Computed values

At the r²SCAN level, Al14GaGe [Amm2] shows an electrons per atom (filled shells, Ge 4s) of 1.5, a band centre from the Fermi level (filled shells, Ge 4s) of -7.72 eV, an electrons per atom (filled shells, Ge 4p) of 2.7 and a band centre from the Fermi level (filled shells, Ge 4p) of -4.25 eV.